At the r²SCAN+DMFT at 600 K with a fixed double counting, paramagnetic, from the conductivity under 0.5 eV level, Tb2Fe5Co12 [R-3m] shows an effective plasma frequency ω$_p$ from the DMFT optical spectral weight below 0.5 eV of 5.02 eV.
At the r²SCAN+DMFT at 600 K with no U on the anions, paramagnetic, from the conductivity under 0.5 eV level, Sc$_2$NbN$_3$ [I4/mmm, no. 139] (double counting: following, bands: r2scan, kelvin: 600, wavelength: 633) shows an effective plasma frequency ω$_p$ from the DMFT optical spectral weight below 0.5 eV of 5.77 eV.